{"formula": "ZnHfN₂", "sg": "Fdd2", "xc": "SCAN", "calculated band gap [eV]": 2.57}
{"formula": "ZrTiV2Si2", "sg": "P4mm", "xc": "HSE06", "calculated band gap [eV]": 0.00}
{"formula": "Ca3Ga2N4", "sg": "C2/c", "xc": "HSE06", "calculated band gap [eV]": 3.18}
{"formula": "Ru₂Sb₃Te", "sg": "Pm", "xc": "r2SCAN", "calculated band gap [eV]": 0.00}
{"formula": "YScSb(100) surface", "sg": "P4/nmm", "case": "4.3 Å slab", "xc": "HSE06", "calculated band gap [eV]": 0.00}
{"formula": "CsCl-type MgO", "expt.": "MgO (rocksalt, Fm-3m): band gap 7.5 eV (direct)", "xc": "HSE06", "calculated band gap [eV]": 4.24}
{"formula": "Cu3AsO4", "sg": "I-42m", "xc": "r2SCAN", "calculated band gap [eV]": 0.00}
{"formula": "Ti₂FeRh₉", "sg": "P4/mmm", "xc": "r2SCAN", "calculated band gap [eV]": 0.00}